Computed values

## Nb6MnSn [Pm-3]
r²SCAN results
calculated band gap: 0.00 eV

## Sr2InIrO6 [C2/m]
r2SCAN shifted to the HSE06 gap results
refractive index at 589 nm (at 41° from c): 1.80
refractive index at 589 nm (at 30° from a): 2.20
refractive index at 589 nm (at 30° from b): 2.42

## AgZn4Ga [C2/c]
r²SCAN results
colour CIELAB (L*): 92
colour CIELAB (a*): 0.00
colour CIELAB (b*): -1
colour CIELAB (C*): 1

## BaGa2Te4 [I422]
r2SCAN+rVV10 shifted to the HSE06 gap results
refractive index at long wavelengths: 2.77
electronic permittivity: 7.66
refractive index at 589 nm: 3.20
birefringence at long wavelengths: 0.279
birefringence at 589 nm: 0.369
onset of direct absorption at 1 per μm: 2.32 eV

## Ag2TeSeS2 [Cc]
r2SCAN shifted to the HSE06 gap results
refractive index at long wavelengths: 2.91
electronic permittivity: 8.49
refractive index at 589 nm: 3.62
birefringence at long wavelengths: 0.225
birefringence at 589 nm: 0.225
onset of direct absorption at 1 per μm: 2.09 eV

## diamond (C), substitutional S next to interstitial C (S_C–C_i)
HSE06 results
remark: the host may rearrange around S_C–C_i(-1)
binding energy (positive if they attract) (S_C(0) + C_i(-1) → S_C–C_i(-1)): 5.61 eV

## SnMo(PO4)2 [C2/m]
r2SCAN+U results
log moment slope with log volume: 0.04
hydrostatic bulk modulus: 58.4 GPa

## Ti6RhIr [Cmmm]
r²SCAN results
states at the Fermi level per eV per atom of its element (Ti 3d): 0.58
states at the Fermi level per eV per atom of its element (Rh 4d): 0.19
states at the Fermi level per eV per atom of its element (Ir 5d): 0.14

## BiTeSe [C2/m]
HSE06 results
calculated least direct gap: 0.58 eV
calculated band gap with spin-orbit coupling: 0.00 eV

## RbPdScCl6 [P312]
r2SCAN+rVV10 results
site moments (Pd): 1.25 μB
site moments (Cl): 0.10 μB

## Fe2RhPd [P4/mmm]
r²SCAN results
states at the Fermi level: 0.52 per eV per atom

## I4/mcm TlInSe2(110) on Fd-3m Si(111)
r2SCAN+rVV10 with HSE06 band edges results
valence offset (film less substrate): -0.353 eV
conduction offset (film less substrate): -0.520 eV

## ThGa2 [P6/mmm]
r²SCAN results
bulk modulus: 101 GPa

## AgSeS [P2/m]
r²SCAN results
absorption of a small sphere in water (400 to 700 nm): 26 μm²/μm³
absorption of a small sphere in water (700 to 1350 nm): 21 μm²/μm³

## (100)-oriented HfVGe surface [P4/nmm], 7.3 Å thick film
r²SCAN results
calculated band gap: 0.00 eV

## amorphous Si39N36C25 at 3.017 g/cm³
r2SCAN+rVV10 results
remark: a learned potential made the glass
Cahill-Pohl minimum thermal conductivity at 300 K: 1.6 W/(m K)
Cahill-Pohl minimum thermal conductivity at high temperature: 2.7 W/(m K)
longitudinal speed of sound: 10.7 km/s
transverse speed of sound: 6.19 km/s

## Li2Mn5O10 [P-1]
r2SCAN+U shifted to the HSE06 gap results
calculated onset above band gap: 0.09 eV
onset of direct absorption at 10 per μm: 2.11 eV
efficiency of an ideal solar cell 0.5 μm thick by direct absorption: 20.3 %

## Sr4Ga(CN2)N3 [P21/c]
r²SCAN results
formation energy: -0.88 eV/atom

## chalcopyrite MgSiP2, gap: HSE06, wavelength: 589, thickness: 500
an independent-particle absorption spectrum with spin-orbit coupling (r2SCAN, with HSE06's shift) results
calculated height of the onset of absorption above the band gap with spin-orbit coupling: 0.89 eV
refractive index at 589 nm with spin-orbit coupling: 3.01
birefringence at 589 nm with spin-orbit coupling: 0.044

## ordered Mg0.5Zn0.5Te [P3m1]
HSE06 results
calculated least direct gap: 2.29 eV
calculated band gap with spin-orbit coupling: 1.99 eV
calculated least direct gap with spin-orbit coupling: 1.99 eV

## TlCoBiCl6 [P312]
r²SCAN results
calculated widest gap near the Fermi level: 1.615 eV
calculated gap between filled and empty levels: 1.615 eV

## TaNi2B2 [I4/mmm]
GGA-PBEsol results
bulk modulus: 301 GPa

## Ca12Pd6Bi [Im-3]
r²SCAN results
permittivity at 633 nm (ε1): -0.43
permittivity at 633 nm (ε2): 9.5

## NiPt3Si4 [P21/m], neutral Pt-site vacancy (VPt), Wyckoff position 2e at (1.0, 0.25, 0.84), Pt-rich limit
r²SCAN results
formation energy: 1.67 eV